DFT results

NiAs-type VTe [P63/mmc] by r²SCAN+rVV10 -> cell volume (Z = 2) 90.16 Å³
BaSr3O4 [Pm-3m, no. 221] by PBEsol -> cell volume 143.6 Å³, number of formula units Z 1